Simulation summary

r²SCAN+rVV10 predicts that PSe (P21/c) has a hole mass (at 4° from the normal to the ab plane) of 3.2 m_e, a hole mass (along b) of 3.9 m_e and a hole mass (at 4° from a) of 5.0 m_e.
r²SCAN+U predicts that Mn2CaSi4O12 (P1) has a hole mass (at 10° from [10−1]) of 4.9 m_e, a hole mass (at 8° from [1−11]) of 9.9 m_e and a hole mass (at 25° from [111]) of 18 m_e.
r²SCAN+rVV10 predicts that C5H12ClN (P21/c) has a hole mass (along b) of 2.8 m_e, a hole mass (at 25° from c) of 10 m_e and a hole mass (along [101]) of 16 m_e.
r²SCAN+rVV10 gives TlInGa2Br8 (I-4m2) a hole mass (in the ab plane) of 0.88 m_e and a hole mass (along c) of 12 m_e.
DFT-r2SCAN gives Ti6Sr2O11N2 (Cm) a hole mass (along b) of 3.1 m_e and a hole mass (at 24° from [10−1]) of 19 m_e.
DFT-r2SCAN gives Ag2SrSiS4 (I222) a hole mass (along a) of 0.33 m_e, a hole mass (along b) of 0.42 m_e and a hole mass (along c) of 0.75 m_e.
r²SCAN+rVV10 predicts that PtKH2Cl8 (P-1) has a hole mass (at 2° from a) of 3.4 m_e, a hole mass (at 3° from the normal to the ac plane) of 4.5 m_e and a hole mass (at 2° from the normal to the ab plane) of 26 m_e.
r²SCAN+U gives FeCuNa2O4 (P2/m) a hole mass (along b) of 0.89 m_e and a hole mass (along a) of 5.7 m_e.